formula & space group & case & method & remark & result & measured \\
\hline
La$_2$IrAuGa & No. 11 & - & DFT-r2SCAN & - & V$_{zz}$(Ga) -9.13 ×10²¹ V/m²; Ga-site field-gradient asymmetry parameter 0.34; Ga quadrupolar coupling constant C$_Q$ (absolute value) 37.7 MHz; position of the highest-frequency peak in the gallium NQR spectrum 19.2 MHz & - \\
LiZn2BS4 & Pmc21 & - & DFT-HSE06 & - & average volume per atom 17.4 A^3/atom & - \\
Ta2NbO8 & P2 & - & DFT-r2SCAN & - & total magnetic moment per atom 0.00 μB per atom & - \\
Ag2ReCl6 & R-3 & - & r²SCAN+rVV10 and HSE06 & - & high-frequency dielectric constant 4.14; refr. index 2.03; Δn 0.050; optical reflectivity at photon energies below E$_g$ 0.116; electronic polarizability 24.7 Å³ per formula unit; maximum polar LO phonon wavenumber 333 1/cm & - \\
Ti1.25Sc3.75Si3 & P63/mcm & random alloy & DFT-r2SCAN & - & formation enthalpy -0.76 eV/atom & - \\
NaAl$_{11}$O$_{17}$ (sodium beta-alumina) & No. 194 & - & BEEF-vdW & - & bulk modulus B 151 GPa & bulk modulus 150 GPa (beta alumina, ceramic, nominal composition) \\
C$_{16}$H$_{32}$Co$_3$N$_6$O$_{16}$S$_2$ & No. 2 & - & DFT-HSE06 & - & theoretical lowest direct bandgap 3.93 eV & - \\
Ni$_5$Cu$_4$ & No. 139 & - & DFT-r2SCAN & - & bare intraband plasma frequency ħω_p 5.81 eV; smallest principal Drude plasma energy ħω_p 5.74 eV; plasmonic FOM (−Re ε/Im ε) at 633 nm 0.67; total solar absorptance of an opaque surface 30 %; VLT (10 nm film) 27 %; hyperbolic spectral bandwidth Δ(ħω) 0.00 eV & - \\
spinel Y$_2$MgS$_4$ & - & substitutional zirconium impurity at the yttrium site (Zr$_{Y}$) & DD-RSH-CAM & further charges may be stable & E(1+/0) - E$_{VBM}$ 2.90 eV; E$_{CBM}$ - E(1+/0) 0.55 eV & - \\
CsAgMgBr4 & P21/m & - & r²SCAN+rVV10 shifted to the HSE06 gap & - & static index of refraction (electronic only) 1.80; high-frequency dielectric constant 3.23; real refractive index (589 nm) 1.83; optical anisotropy Δn in the long-wavelength limit 0.033; birefringence value (Δn) at λ = 589 nm 0.036; V$_d$ 32 & - \\
As$_4$SeS$_3$Br$_4$ & No. 8 & - & HSE06+D3 & - & Γ-point frequency of the computational cell's topmost phonon branch 394.3 1/cm & - \\
RbPN$_2$ & No. 227 & - & DFT-PBEsol & without LO-TO splitting & ω$_{max}$(Γ) 1272 1/cm & - \\